DFT results

r2SCAN predicts that HoPtAl (space group Pnma) has a superconducting gap parameter Δ without local 4f moments of 0.016 meV, a λL (no 4f moments) of 63 nm, a SC coherence length (4f electrons treated as nonmagnetic) of 4500 nm, an electronic heat capacity coefficient renormalised by electron-phonon coupling of 4.1 mJ/(K² mol of formula units), a Fermi-level density of states g(EF) summed over spin of 0.42 per eV per atom and a ħω_p of 3.7 eV. r2SCAN gives NdIrGe (space group Pnma) a superconducting gap parameter Δ without local 4f moments of 0.31 meV, a spread in the superconducting gap Δ (no 4f moments) of 26 %, a λL (no 4f moments) of 68 nm, a SC coherence length (4f electrons treated as nonmagnetic) of 180 nm, an electronic heat capacity coefficient renormalised by electron-phonon coupling of 6.3 mJ/(K² mol of formula units) and a Fermi-level density of states g(EF) summed over spin of 0.55 per eV per atom.